Formula & Space group & Case & Method & Remark & Result \\
\hline
MgSn2O10P2 & Fdd2, orthorhombic & - & r2SCAN & - & energy above hull 93 meV/atom; cohesive energy 5.12 eV/atom; density 4.34 g/cm³; formation energy with spin-orbit coupling -2.226 eV/atom \\
ordered Mg0.5Zn0.5I & P6_3/mmc, hexagonal & - & HSE06+BSE & - & binding energy of the lowest direct exciton 0.736 eV; energy of the lowest bright exciton 2.093 eV \\
Cu2GaSe2S & Cc & - & r2SCAN & - & nearest neighbours (Cu–S) 2.24 Å; nearest neighbours (Ga–S) 2.28 Å; nearest neighbours (Cu–Se) 2.37 Å \\
Na3As & P63/mmc & Na vacancy, site 4f at 1/3 2/3 0.58, in the growth that favours it most & r²SCAN with HSE06 band edges & further charges may be stable & formation energy with Fermi level in mid gap 0.71 eV \\
AlRuBiLaO6 & R3, rhombohedral & - & MACE-MPA-0 (machine-learned potential) & - & volume 12.1 Å³/atom \\
CuAgGeF6 & P-31c, trigonal & - & HSE06 & - & computed least direct gap 1.90 eV; computed band gap with spin-orbit coupling 1.84 eV; computed least direct gap with spin-orbit coupling 1.84 eV \\
Zn3Co2Hf3 & P-62m, hexagonal & - & r2SCAN & - & volume 16.0 Å³/atom \\
Al7AgCa2 & P4mm, tetragonal & - & BEEF-vdW & - & density of states within about 0.4 eV of the Fermi level 0.261 states/eV per atom \\
TiHf2Ca3As6 & C2/m, monoclinic & - & r2SCAN & - & reflectance (450 nm) 35 %; reflectance (550 nm) 35 %; reflectance (633 nm) 43 %; reflectance (650 nm) 44 % \\
Mn3ZnTe4 & R3m, rhombohedral & - & HSE06 & not the ground state & formation energy -0.68 eV/atom \\
VAl4O7 & Cmcm, orthorhombic & calculated at 600 K & r²SCAN+U & - & lattice thermal conductivity 8.0 W/(m K); isotopically pure lattice thermal conductivity 8.0 W/(m K); lattice thermal conductivity in 100 nm grains 5.9 W/(m K); lattice thermal diffusivity 2.5 mm²/s; isochoric heat capacity 3.19 MJ/(m³ K); heat capacity weighted anharmonic linewidth percent of frequency 1.7 \\
PdCaP & P6_3/mmc, hexagonal & - & PBEsol & - & volume 19.5 Å³/atom \\
27H-SiC & - & +1% [11-20] uniaxial strain & r2SCAN & - & energy relative to the unstrained cell 1.572 meV/atom; uniaxial stress, positive in tension 4.847 GPa \\
In2Ba3O6 & I4/mmm, tetragonal & Mg incorporated on the In sublattice & r²SCAN with HSE06 band edges & - & zero phonon line (electron capture at charge 0) 1.42 eV; relaxation energy (electron capture at charge 0) 0.82 eV; mean phonon energy (electron capture at charge 0) 47 meV; lower bound on the Huang Rhys factor (electron capture at charge 0) 17.3; classical barrier to nonradiative capture (electron capture at charge 0) 0.11 eV; emission peak if radiative (electron capture at charge 0) 0.60 eV \\
Mn2O5P & C2/c, monoclinic & - & r²SCAN+U & - & net magnetic moment 0.00 μB/atom \\
C12H6N2O4Pb & Pmn2_1, orthorhombic & - & r²SCAN+rVV10 and r²SCAN & - & strongest infrared line 1340 cm-1; strongest infrared line's intensity 2398 km/mol; total infrared intensity 7219 km/mol; highest polar longitudinal frequency 3231 cm-1 \\
SnBa2SbP & P2_1/m, monoclinic & - & r²SCAN with spin–orbit coupling & The undoped crystal's own electrons and holes change the coefficient by 10 μV/K or more up to 10¹⁹ per cm³ at 300 K, up to 10²⁰ at 600 K and up to 10²⁰ at 900 K, and the second set's often at heavier doping and lower temperature too. Those values, of which some even have their sign reversed, hang on the gap, and on giving electrons and holes the same relaxation time. r2SCAN usually makes a gap too narrow. HSE06 gives these bands a gap of 0.23 eV & undoped carriers of each sign (300 K) 2.5e+18 per cm³; undoped carriers of each sign (600 K) 1.5e+19 per cm³; undoped carriers of each sign (900 K) 3.5e+19 per cm³ \\
BaSbO3 & C2/m, monoclinic & - & r2SCAN & doubtful & hole mass (harmonic mean over directions) 0.659 m_e \\
Mn2NdSi2 & I4/mmm, tetragonal & - & r2SCAN & - & interband ε2 (3 eV) 13; interband ε2 (5 eV) 11 \\
I-WCu2S4 & I-42m, tetragonal & Co incorporated on the Cu sublattice & r²SCAN+rVV10 with HSE06 band edges & further charges may be stable & zero phonon line (electron capture at charge +1) 1.91 eV; relaxation energy (electron capture at charge +1) 0.07 eV; emission peak if radiative (electron capture at charge +1) 1.85 eV; emission width at 300 K (electron capture at charge +1) 0.14 eV \\
Pt2Zr & I4/mmm, tetragonal & - & r2SCAN & - & field gradient Vzz (Zr) 0.54 ×10²¹ V/m²; field gradient's asymmetry (Zr) 0.00; quadrupole coupling size (Zr) 2.29 MHz; highest NQR line (Zr) 0.688 MHz \\
B-Ta2O5 & C2/c & Gd on Ta's site & r²SCAN with HSE06 band edges & further charges may be stable & emission width at 300 K (electron capture at charge -1) 0.72 eV \\
W2SmTlO8 & C2/c, monoclinic & calculated at 600 K & r2SCAN & - & frequency below which heat is carried (50%) 77 cm-1; frequency below which heat is carried (90%) 628 cm-1 \\
C12H22ClNO4 & P2_1, monoclinic & - & r²SCAN+rVV10 & - & energy above hull 135 meV/atom; cohesive energy 4.41 eV/atom; density 1.44 g/cm³ \\